First-principles data

Within r²SCAN, a neutral La vacancy in LaLuO3 (space group Pnma) (La-rich) is found to have a unrelaxed formation energy of 15.28 eV.